Simulation summary

[rev-vdW-DF2] potassium lithium selenide KLiSe in P4/nmm, tetragonal: volume of the conventional unit cell = 145.1 Å³, number of formula units Z = 2, volume per atom = 24.19 Å³
[DFT (LDA)] yttrium cobalt germanide YCo₆Ge₆ in P6/mmm, hexagonal: volume of the conventional unit cell = 164.9 Å³, number of formula units Z = 1
[DFT (r2SCAN)] Al-Ag compound AlAg₂ in I4/mmm, tetragonal: volume of the conventional unit cell = 98.06 Å³, number of atoms in the cell = 6
[DFT (r2SCAN)] ScSbS₃ in Pnma, orthorhombic: volume of the conventional unit cell = 473.4 Å³, number of atoms in the cell = 20, volume per atom = 23.67 Å³
[DFT-PBE] Mo-Cu-Ni-Al compound Mo₂CuNiAl₈ in P4/mmm, tetragonal: volume of the conventional unit cell (12 atoms) = 211.5 Å³
[hybrid DFT (HSE06)] Ti-Ir-Bi compound Ti₆IrBi in Pm3̄, cubic: volume of the conventional unit cell = 134.5 Å³, number of formula units Z = 1
[MACE-MPA-0 (machine-learned potential)] Lu₄Pt₂CoNiSb₄ in R3m, rhombohedral: volume of the conventional unit cell (hexagonal axes, Z = 3) = 780.5 Å³, volume per atom = 21.68 Å³
[DFT-PBE] TiGeSi₂N₄O₂ in P1, triclinic: volume of the conventional unit cell (10 atoms) = 138.0 Å³
[DFT (LDA)] Rb2SrMgBi2 in P-4m2: volume of the conventional unit cell = 230.9 Å³, number of formula units Z = 1
[rev-vdW-DF2] calcium nitride Ca₂N in R3̄m, rhombohedral: volume of the conventional unit cell (hexagonal axes, Z = 3) = 209.8 Å³
[DFT-PBEsol] InGaN2 in P-4m2: volume of the conventional unit cell = 53.26 Å³, number of formula units Z = 1
[DFT-PBEsol] Mn-Co compound MnCo in Pm3̄m, cubic: volume of the conventional unit cell = 22.15 Å³, number of atoms in the cell = 2, volume per atom = 11.08 Å³
[DFT (r2SCAN)] Li₄Cu₂SbAs in P4̄m2, tetragonal: volume of the conventional unit cell = 114.8 Å³, number of formula units Z = 1
[DFT-PBEsol] Mn₃PO₇ in R3m, rhombohedral: volume of the conventional unit cell (hexagonal axes) = 377.9 Å³, number of atoms in the cell = 33
[SOGGA] NaCa2PO in P4/mmm: volume of the conventional unit cell = 92.11 Å³, number of atoms in the cell = 5
[LAK] Ge₃SiO₈ in C2/m, monoclinic: volume of the conventional unit cell = 216.7 Å³, number of formula units Z = 2, volume per atom = 9.030 Å³
[PET-OMAD-S (machine-learned potential)] Sc-Ni-Al compound ScNiAl₂ in Cmcm, orthorhombic: volume of the conventional unit cell (16 atoms) = 249.7 Å³
[SevenNet-l3i5 (machine-learned potential)] ZrSiO4 in F-43m: volume of the conventional unit cell = 577.7 Å³, number of formula units Z = 4, volume per atom = 24.07 Å³
[DFT (r2SCAN)] Ba₄LuYGa₂O₁₀ in P1̄, triclinic: volume of the conventional unit cell = 588.2 Å³, number of atoms in the cell = 36
[DFT (r2SCAN)] hafnium selenide Hf₂Se₃ in Cc, monoclinic: volume of the conventional unit cell (40 atoms) = 903.6 Å³
[DFT (r2SCAN)] B2O3 in Pbcn: volume of the conventional unit cell = 149.6 Å³, number of atoms in the cell = 20
[hybrid DFT (HSE06)] Ag-Ir-Cu compound AgIr₂Cu in P4/mmm, tetragonal: volume of the conventional unit cell (4 atoms) = 57.53 Å³, volume per atom = 14.38 Å³
[CAM-B3LYP] B₄P₂AsSb in P3m1, trigonal: volume of the conventional unit cell (Z = 1) = 109.2 Å³
[SevenNet-l3i5 (machine-learned potential)] Ta-Ti-Ru-Co compound TaTiRu₂Co₂ in Imm2, orthorhombic: volume of the conventional unit cell = 166.4 Å³, number of formula units Z = 2
[DFT (r2SCAN)] potassium platinum hydride K₃PtH₆ in P3̄m1, trigonal: volume of the conventional unit cell = 209.9 Å³, number of formula units Z = 1, volume per atom = 20.99 Å³
[MS2] Ca₄H₇F in P4̄3m, cubic: volume of the conventional unit cell (Z = 1) = 160.0 Å³, volume per atom = 13.33 Å³
[PET-OMAD-S (machine-learned potential)] lead zinc selenide PbZnSe₂ in P6₃mc, hexagonal: volume of the conventional unit cell = 232.9 Å³, number of atoms in the cell = 8, volume per atom = 29.11 Å³
[rev-vdW-DF2] Li-Ag-In compound Li₂AgIn in F4̄3m, cubic: volume of the conventional unit cell (16 atoms) = 285.6 Å³, volume per atom = 17.85 Å³
[DFT (r2SCAN)] pyrochlore Lu₂Zr₂O₇: volume of the conventional unit cell = 1124 Å³, number of formula units Z = 8
[r2SCAN+rVV10] Zn₃PBr₃ in Pm, monoclinic: volume of the conventional unit cell (7 atoms) = 178.3 Å³, volume per atom = 25.47 Å³
[rSCAN] Y-Zr compound YZr₂ in R3̄m, rhombohedral: volume of the conventional unit cell (hexagonal axes, Z = 3) = 235.0 Å³
[vdW-DF-cx] TaSeCl in P31m, trigonal: volume of the conventional unit cell (Z = 3) = 193.4 Å³